Calculated properties

According to r2SCAN, As4BeCdGe2(001) [I-4] (top layer half a layer of As, then CdGe and, on the other side, top layer half a layer of As, then BeGe) has a mean surface energy of 0.79 J/m², an empty surface states below conduction bottom of 0.15 eV and a mean tensile surface stress averaged over directions of 1.0 N/m.
At the HSE06 level, GaTi3Zn2 [P4/mmm] ((001) biaxial strain, ε = -0.75%) shows a lowest optical phonon at the zone centre (negative if imaginary) of 103.8 cm⁻¹.
According to r2SCAN, GaIn3N4 [Cm] has an elastic constant (C11) of 246 GPa, an elastic constant (C12) of 96.8 GPa, an elastic constant (C13) of 110 GPa, an elastic constant (C22) of 239 GPa, an elastic constant (C23) of 107 GPa and an elastic constant (C33) of 235 GPa.
At the r2SCAN+rVV10 level, Br4I2Rb2Te [I4/m] shows an electron mass (in the ab plane) of 0.69 m_e and an electron mass (along c) of 0.36 m_e.
At the r2SCAN level, Co4Fe [I4/m] (remark: doubtful: it includes the strain energy of another functional's geometry) shows a formation energy of -0.02 eV per atom.
According to r2SCAN, CMn6N2 [P-31m] has a magnetic moment of 1.69 μB per atom.
At the r2SCAN shifted to the HSE06 gap level, BaIrO6Pt [P312] shows a refractive index at long wavelengths of 2.67, an electronic permittivity of 7.11, a refractive index at 589 nm of 3.45, a birefringence at long wavelengths of 0.471, a birefringence at 589 nm of 2.290 and an onset of direct absorption at 1 per μm of 1.51 eV.
According to r2SCAN with HSE06 band edges, Li on the Sr site in orthorhombic strontium stannate [Pnma] (under the most favorable growth conditions for the defect) has a formation energy with Fermi level at valence band top (charge +1) of 2.35 eV, a formation energy with Fermi level at valence band top (charge 0) of 2.60 eV and a formation energy with Fermi level at valence band top (charge -1) of 3.35 eV.